DFT results

According to r²SCAN, Ba3RuO6 (P2_1/c, no. 14) has an elastic constant (C11) of 139 GPa, an elastic constant (C12) of 104 GPa, an elastic constant (C13) of 67.5 GPa, an elastic constant (C22) of 126 GPa, an elastic constant (C23) of 52.0 GPa and an elastic constant (C33) of 165 GPa.
At the HSE level, electrons trapped by the film itself in amorphous niobium-oxygen (28.6 at.% Nb and 71.4 at.% O) (avg. over sites) (remark: this method failed its lab check; a learned potential made the glass) shows a transition level above valence band (0/-1) of 3.94 eV, a transition level below conduction band (0/-1) of 0.37 eV, a transition level above valence band (-1/-2) of 4.03 eV, a transition level below conduction band (-1/-2) of 0.28 eV, a transition level above valence band (0/-2) of 3.99 eV and a transition level below conduction band (0/-2) of 0.33 eV.
At the HSE level, TbZn3As3 (P6_3/mmc, no. 194) (remark: 4f levels left out) shows a calculated band gap of 0.63 eV.
At the r2SCAN+U level, Ra3Ti3O8 (P-1, no. 2) shows a mean Bader charge (Ra) of 1.55 e, a mean Bader charge (Ti) of 2.07 e and a mean Bader charge (O) of -1.36 e.
At the r²SCAN level, LaAuGa6 (P4/mmm, no. 123) shows a density of states within about 0.2 eV of the Fermi level of 0.256 states/eV per atom.
According to PET-OMat-S (machine-learned potential), Ba2AlGeP (P21/m) has a lowest optical phonon at the zone centre (negative if imaginary) of 47.20 cm⁻¹.
At the r²SCAN level, Cr5Se6S2 (P-3m1, no. 164) (remark: metallic, and in good metals electrons carry most of the heat) shows a bulk over shear modulus of 1.53, a longitudinal sound speed of 4.54 km/s, a transverse sound speed of 2.69 km/s, a mean sound speed of 2.98 km/s, a Debye temperature of 327 K and a minimum lattice thermal conductivity of 0.75 W/(m K).
According to r²SCAN, PtCu3Zn (C2/m) has a unscreened plasma energy of free electrons of 6.79 eV, a least unscreened plasma energy over polarisations of 6.41 eV, a plasmonic quality −ε1/ε2 at 633 nm of 0.81, a sunlight absorbed by an opaque piece of 27 %, a daylight through a 10 nm film of 33 % and a width of hyperbolic range of 0.00 eV.
At the r²SCAN level, ZrCoBi (F-43m) (at 300 K) shows a frequency below which heat is carried (50%) of 71 cm-1 and a frequency below which heat is carried (90%) of 162 cm-1.
At the r²SCAN level, Sm2O2S (P-3m1) shows a mean electron effective mass of 0.66 m_e.
At the EAM (force field) level, W2Al5 (100) (P4/mbm, no. 127) (d_slab = 13.7 Å) shows a surface energy of 1.33 J/m2.
According to r2SCAN+U, HfGeMoO6 (P4_2nm, no. 102) has an energy above hull of 80 meV/atom, a density of 7.35 g/cm³ and a formation energy with spin-orbit coupling of -2.553 eV/atom.